compound  symmetry  theory  result
orthorhombic W-Rh-Pd compound WRh₂Pd  Pmmn  r2SCAN  single-crystal elastic constant C44 105 GPa; single-crystal elastic constant C55 94.8 GPa; single-crystal elastic constant C66 91.0 GPa
monoclinic MgAl₄Te₇ (magnesium aluminum telluride)  P2₁  HSEsol  formation energy from the elements -0.58 eV/atom